Simulation summary

| compound | symmetry | method | result |
|---|---|---|---|
| Sc3CrO6 | R-3, rhombohedral | r2SCAN+D3 | E_form -3.5 eV per atom |
| K2ScGaF6 | Fm-3m, cubic | r2SCAN + SOC | r2SCAN+SOC band gap 4.25 eV |